DFT results

Formula  Symmetry  Theory  Result
WSSe  P3̄m1, trigonal  GFN1-xTB (tight binding)  cell volume 107.7 Å³; number of atoms in the cell 6; volume per atom 17.95 Å³
Zn₃TeSe₂  I4̄m2, tetragonal  r2SCAN+rVV10  cell volume 291.0 Å³; number of atoms in the cell 12; volume per atom 24.25 Å³
A15-type V₃Ge  -  PET-OMat-S (machine-learned potential)  cell volume 108.1 Å³; number of atoms in the cell 8
Sr₂Pt₃AgBi₄  P4̄m2, tetragonal  r2SCAN+rVV10  cell volume (10 atoms) 257.2 Å³; volume per atom 25.72 Å³
Cu2BSe3  Cmc21  r2SCAN  cell volume (Z = 4) 433.4 Å³
Gd₂IrCo₂Ge₅  Ima2, orthorhombic  PBE+U  cell volume 693.6 Å³; number of atoms in the cell 40
TiAl₂  Pmmn, orthorhombic  r2SCAN  cell volume (6 atoms) 98.20 Å³
SrBrI  P3m1  rev-vdW-DF2  cell volume (Z = 1) 122.0 Å³; volume per atom 40.67 Å³
BaAg₂TiTeS₂Se  P1, triclinic  PBEsol  cell volume (Z = 1) 207.4 Å³
mullite-type BiMn₂O₅  -  vdW-DF2  cell volume (32 atoms) 398.7 Å³; volume per atom 12.46 Å³
pyrochlore Lu₂Ti₂O₇  -  r2SCAN  cell volume 999.7 Å³; number of atoms in the cell 88
Ca4SiGeO8  F222  MACE-MPA-0 (machine-learned potential)  cell volume 787.8 Å³; number of formula units Z 4